DFT results

Q: What does r2SCAN give for K2B2S7 (C2/c, #15) (at 600 K)?
A: The ω at 50% κ_ph accumulation is 36 cm^-1 and the ω at 90% κ_ph accumulation is 174 cm^-1.

Q: What does r2SCAN give for barium magnesium aluminum nitride (BaMg2Al2N4) (Cm, #8) (at 600 K)?
A: The ω at 50% κ_ph accumulation is 76 cm^-1 and the ω at 90% κ_ph accumulation is 363 cm^-1.

Task: estimate the r²SCAN+rVV10 result for Pd3As2S8 (P-3m1, #164) (at 600 K).
Answer: ω at 50% κ_ph accumulation 27 cm^-1 and ω at 90% κ_ph accumulation 115 cm^-1

Q: What does r2SCAN give for strontium calcium cobalt nitride (SrCaCoN2) (C2/m, #12) (at 300 K)?
A: The ω at 50% κ_ph accumulation is 59 cm^-1 and the ω at 90% κ_ph accumulation is 132 cm^-1.

Task: estimate the r²SCAN+rVV10 result for hexagonal LaBr3 (P63/m) (at 600 K).
Answer: ω at 50% κ_ph accumulation 41 cm^-1 and ω at 90% κ_ph accumulation 117 cm^-1

Q: What does r²SCAN+rVV10 give for cesium gold tin sulfide (Cs2Au2SnS4) (Fddd, #70) (at 300 K)?
A: The ω at 50% κ_ph accumulation is 25 cm^-1 and the ω at 90% κ_ph accumulation is 80 cm^-1.

Task: estimate the r2SCAN result for lanthanum silver gallium sulfide (La2AgGaS5) (Cmc2_1, #36) (at 300 K).
Answer: ω at 50% κ_ph accumulation 34 cm^-1 and ω at 90% κ_ph accumulation 139 cm^-1

Task: estimate the r²SCAN+U result for CuCo2(AsO4)2 (P-1, #2) (at 600 K).
Answer: ω at 50% κ_ph accumulation 61 cm^-1 and ω at 90% κ_ph accumulation 165 cm^-1

Task: estimate the r²SCAN+U result for sodium chromium fluoride (Na2CrF4) (P2_1/c, #14) (at 300 K).
Answer: ω at 50% κ_ph accumulation 66 cm^-1 and ω at 90% κ_ph accumulation 231 cm^-1

Task: estimate the r²SCAN+rVV10 result for CdInSbSe (R3m) (at 600 K).
Answer: ω at 50% κ_ph accumulation 28 cm^-1 and ω at 90% κ_ph accumulation 63 cm^-1

Q: What does r2SCAN give for MgTeO4 (Cmmm, #65) (at 300 K)?
A: The ω at 50% κ_ph accumulation is 104 cm^-1 and the ω at 90% κ_ph accumulation is 288 cm^-1.

Task: estimate the r2SCAN result for BaPd(PO4)2 (R-3, #148) (at 300 K).
Answer: ω at 50% κ_ph accumulation 59 cm^-1 and ω at 90% κ_ph accumulation 220 cm^-1